1. OsO2 (osmium dioxide) in P42/mnm: r2SCAN+SOC conventional cell volume 64.03 Å³, number of atoms in the cell 6
2. ZnTiO3 (zinc metatitanate) in P-1: SevenNet-0 (machine-learned potential) conventional cell volume (Z = 2) 147.4 Å³
3. Zn3N2 (zinc nitride) in P63/mmc: HSE06 conventional cell volume 117.4 Å³, number of formula units Z 2
4. SnCdSe2 in P63mc: rev-vdW-DF2 conventional cell volume 256.9 Å³, number of formula units Z 2, volume per atom 32.11 Å³